Computed values

According to r2SCAN+U+rVV10, CuTeCl5 (C2, #5) has a cell volume (14 atoms) of 351.1 Å³.
According to rev-vdW-DF2, ZrS3 (P21/m) has a cell volume of 166.3 Å³ and a number of formula units Z of 2.
According to SevenNet-l3i5 (machine-learned potential), HgBaO2 (R-3m, #166) has a cell volume (hexagonal axes, 12 atoms) of 302.5 Å³.
At the PET-OMAD-S (machine-learned potential) level, zinc-blende gallium monophosphide (F-43m, #216) shows a cell volume (8 atoms) of 160.9 Å³ and a volume per atom of 20.11 Å³.
According to Stillinger-Weber (force field), ordered ZnS0.6Se0.4 (Cm, #8) has a cell volume (20 atoms) of 423.7 Å³.
At the hybrid DFT (HSE06) level, Ga15ScO24 (R3, #146) shows a cell volume (hexagonal axes) of 1171 Å³ and a number of atoms in the cell of 120.
According to BEEF-vdW, Ti4PAsBi2 (P2/m, #10) has a cell volume of 160.7 Å³, a number of atoms in the cell of 8 and a volume per atom of 20.09 Å³.
At the DFT (PBEsol) level, C15 lanthanum dialuminide shows a cell volume (Z = 8) of 523.6 Å³.
At the DFT (PBEsol) level, CoTe (P63/mmc) shows a cell volume (Z = 2) of 66.83 Å³.
At the SevenNet-0 (machine-learned potential) level, Al3CuCo2 (P3m1, #156) shows a cell volume of 81.18 Å³ and a number of atoms in the cell of 6.
At the DFT (r2SCAN) level, HgMn3B (Pm-3m, #221) shows a cell volume (5 atoms) of 70.20 Å³ and a volume per atom of 14.04 Å³.
According to r2SCAN+rVV10, Cs2AgRhCl6 (Fm-3m) has a cell volume (Z = 4) of 1028 Å³.
According to r2SCAN+rVV10, Cu2GeO5 (P-1, #2) has a cell volume (16 atoms) of 163.2 Å³.
At the rigid-ion Morse (force field) level, Ba2GeO4 (Fddd) shows a cell volume (56 atoms) of 1059 Å³.
At the DFT (r2SCAN) level, Si5C3 (I-42m, #121) shows a cell volume of 198.8 Å³ and a number of atoms in the cell of 16.
According to DFT (r2SCAN), ZnCu2Ag2 (R-3m, #166) has a cell volume (hexagonal axes, 15 atoms) of 215.8 Å³.
At the DFT (r2SCAN) level, Ba9Nb10O30 (P-1) shows a cell volume of 679.6 Å³ and a number of formula units Z of 1.
According to DFT (r2SCAN), YScPd2 (Immm) has a cell volume (8 atoms) of 157.5 Å³ and a volume per atom of 19.69 Å³.
At the MACE-MPA-0 (machine-learned potential) level, TiCdTlCsO4 (I-4, #82) shows a cell volume of 322.4 Å³ and a number of formula units Z of 2.
According to DFT (r2SCAN), beta-plumbic oxide (P4_2/mnm, #136) has a cell volume (Z = 2) of 84.62 Å³.
At the hybrid DFT (HSE06) level, Li2MgC2O6 (R-3, #148) shows a cell volume (hexagonal axes) of 309.2 Å³ and a number of formula units Z of 3.
At the DFT (PBEsol) level, Zn4YBa3 (P4/mmm, #123) shows a cell volume (8 atoms) of 229.5 Å³.
According to DFT (PBEsol), Ti2CoS4 (Fd-3m, #227) has a cell volume of 930.2 Å³, a number of atoms in the cell of 56 and a volume per atom of 16.61 Å³.
At the PBE+D3(BJ) level, β-indium(II) selenide shows a cell volume of 233.9 Å³ and a number of atoms in the cell of 8.